{"compound": "UPd₄Al", "space_group": "F4̄3m", "method": "MACE-MPA-0 (machine-learned potential)", "Hill shear modulus [GPa]": 39.42, "modulus of elasticity (Hill average) [GPa]": 108.5, "elastic stiffness constant C11 [GPa]": 186.5, "elastic stiffness constant C12 [GPa]": 127.1, "elastic stiffness constant C44 [GPa]": 47.60, "Poisson's ratio (Voigt–Reuss–Hill average)": 0.377}
{"compound": "InCdVBr₆", "space_group": "P312", "method": "SevenNet-l3i5 (machine-learned potential)", "Hill shear modulus [GPa]": 7.00, "modulus of elasticity (Hill average) [GPa]": 18.32, "elastic stiffness constant C11 [GPa]": 33.25, "elastic stiffness constant C12 [GPa]": 16.38, "elastic stiffness constant C13 [GPa]": 9.12, "elastic stiffness constant C33 [GPa]": 18.01}
{"compound": "Ru₄ZnGa₅", "space_group": "P4/mmm", "method": "PET-MAD-S 1.6 (machine-learned potential)", "Hill shear modulus [GPa]": 74.58, "modulus of elasticity (Hill average) [GPa]": 194.0, "elastic stiffness constant C11 [GPa]": 264.6, "elastic stiffness constant C12 [GPa]": 116.2, "elastic stiffness constant C13 [GPa]": 109.0, "elastic stiffness constant C33 [GPa]": 260.0}
{"compound": "Mg6CrWN8", "space_group": "Cm", "method": "PET-OMat-S+D3(BJ) (machine-learned potential)", "Hill shear modulus [GPa]": 58.37, "modulus of elasticity (Hill average) [GPa]": 150.8, "ω_max(Γ) of the simulation cell [cm⁻¹]": 920.5, "E_mix (ref. Mg₃CrN₄ and Mg₃WN₄, both C2/m) [meV/atom]": 11.24, "Poisson's ratio (Voigt–Reuss–Hill average)": 0.291, "longitudinal sound speed in the polycrystalline material [km s⁻¹]": 6.784}
{"compound": "Ti2N2S", "space_group": "P-3m1", "method": "MACE-MPA-0 (machine-learned potential)", "Hill shear modulus [GPa]": 52.96, "modulus of elasticity (Hill average) [GPa]": 141.1, "elastic stiffness constant C11 [GPa]": 226.9, "elastic stiffness constant C12 [GPa]": 116.9, "elastic stiffness constant C13 [GPa]": 91.45, "elastic stiffness constant C33 [GPa]": 211.3}
{"compound": "Sr₂TiNbO₆", "space_group": "Fm3̄m", "method": "PET-OMat-S (machine-learned potential)", "Hill shear modulus [GPa]": 88.58, "modulus of elasticity (Hill average) [GPa]": 225.7, "elastic stiffness constant C11 [GPa]": 316.1, "elastic stiffness constant C12 [GPa]": 91.18, "elastic stiffness constant C44 [GPa]": 75.46, "Poisson's ratio (Voigt–Reuss–Hill average)": 0.274}
{"compound": "Fe₂Co₃PdNi₂", "space_group": "Cmmm", "method": "PET-OMat-S (machine-learned potential)", "Hill shear modulus [GPa]": 79.57, "modulus of elasticity (Hill average) [GPa]": 208.3, "Poisson's ratio (Voigt–Reuss–Hill average)": 0.309, "longitudinal sound speed in the polycrystalline material [km s⁻¹]": 5.614, "isotropic aggregate V_S [km s⁻¹]": 2.953, "Debye temperature derived from elastic moduli [K]": 433.6}
{"compound": "LiZnSbO4", "space_group": "I-4", "method": "SevenNet-l3i5+D3(BJ) (machine-learned potential)", "Hill shear modulus [GPa]": 12.99, "modulus of elasticity (Hill average) [GPa]": 35.55, "elastic stiffness constant C11 [GPa]": 43.16, "elastic stiffness constant C12 [GPa]": 39.95, "elastic stiffness constant C13 [GPa]": 52.72, "elastic stiffness constant C33 [GPa]": 94.85}
{"compound": "Co6PdGe4", "space_group": "P3m1", "method": "SevenNet-0 (machine-learned potential)", "Hill shear modulus [GPa]": 19.46, "modulus of elasticity (Hill average) [GPa]": 55.39, "elastic stiffness constant C11 [GPa]": 178.8, "elastic stiffness constant C12 [GPa]": 155.6, "elastic stiffness constant C13 [GPa]": 95.04, "elastic stiffness constant C33 [GPa]": 116.4}
{"compound": "Al3PAsSb", "space_group": "P3m1", "method": "PET-OMat-S (machine-learned potential)", "Hill shear modulus [GPa]": 34.26, "modulus of elasticity (Hill average) [GPa]": 86.80, "elastic stiffness constant C11 [GPa]": 109.7, "elastic stiffness constant C12 [GPa]": 36.73, "elastic stiffness constant C13 [GPa]": 34.85, "elastic stiffness constant C33 [GPa]": 126.8}
{"compound": "Ti₅Pb", "space_group": "Cmmm", "method": "MACE-MPA-0 (machine-learned potential)", "remark": "doubtful: it relaxed to a cell whose proportions differ from the given one's by over 8%", "Hill shear modulus [GPa]": 35.91, "modulus of elasticity (Hill average) [GPa]": 97.11, "Poisson's ratio (Voigt–Reuss–Hill average)": 0.352, "longitudinal sound speed in the polycrystalline material [km s⁻¹]": 4.832, "isotropic aggregate V_S [km s⁻¹]": 2.308, "Debye temperature derived from elastic moduli [K]": 293.1}
{"compound": "Na₅CuO₂Te", "space_group": "P4/mmm", "method": "DFT-PBEsol", "Hill shear modulus [GPa]": 15.89, "modulus of elasticity (Hill average) [GPa]": 41.32, "elastic stiffness constant C11 [GPa]": 62.80, "elastic stiffness constant C12 [GPa]": 12.50, "elastic stiffness constant C13 [GPa]": 23.73}
{"compound": "LaPdSn", "space_group": "P6̄m2", "method": "MACE-MPA-0 (machine-learned potential)", "Hill shear modulus [GPa]": 25.39, "modulus of elasticity (Hill average) [GPa]": 67.57, "elastic stiffness constant C11 [GPa]": 124.8, "elastic stiffness constant C12 [GPa]": 84.18, "elastic stiffness constant C13 [GPa]": 44.78, "elastic stiffness constant C33 [GPa]": 64.16}
{"compound": "Pd5AgTe", "space_group": "P4/mmm", "method": "PET-OMat-S (machine-learned potential)", "Hill shear modulus [GPa]": 35.15, "modulus of elasticity (Hill average) [GPa]": 96.46, "elastic stiffness constant C11 [GPa]": 151.7, "elastic stiffness constant C12 [GPa]": 103.7, "elastic stiffness constant C13 [GPa]": 116.3, "elastic stiffness constant C33 [GPa]": 158.5}
{"compound": "In₃AlAs₂Sb₂", "space_group": "Pmm2", "method": "PET-OMAD-S (machine-learned potential)", "Hill shear modulus [GPa]": 22.71, "modulus of elasticity (Hill average) [GPa]": 58.97, "Poisson's ratio (Voigt–Reuss–Hill average)": 0.298, "empirical Vickers hardness estimate [GPa]": 3.429, "longitudinal sound speed in the polycrystalline material [km s⁻¹]": 3.856, "isotropic aggregate V_S [km s⁻¹]": 2.067}
{"compound": "Na₂InBi", "space_group": "Cmcm", "method": "SevenNet-0 (machine-learned potential)", "Hill shear modulus [GPa]": 6.30, "modulus of elasticity (Hill average) [GPa]": 16.83, "Poisson's ratio (Voigt–Reuss–Hill average)": 0.335, "longitudinal sound speed in the polycrystalline material [km s⁻¹]": 2.241, "isotropic aggregate V_S [km s⁻¹]": 1.118, "Debye temperature derived from elastic moduli [K]": 119.6}